DFT results

[DFT (r2SCAN)] alpha-AlF3 (R-3c): temperature coefficient of the conduction band edge at 300 K (fixed lattice) = -0.43 meV/K, zero-point shift ΔE_CBM excluding lattice expansion = -311 meV, conduction band edge shift at 300 K (fixed lattice) = -376 meV
[DFT (r2SCAN)] SrAl2S4 (Cccm): fixed-lattice dE_VBM/dT at 300 K = 0.44 meV/K, zero-point shift ΔE_VBM without lattice expansion = 127 meV, VB edge energy shift ΔE_v at 300 K excluding lattice expansion = 214 meV